Compound, Space group, Functional, Average distance d_avg from Cu to the 12 nearest atoms [Å], Average distance d_avg from Hg to the 12 nearest atoms [Å]
Mg15Rh3Cu2Hg, C2/m, DFT (PBEsol), 2.992, 3.071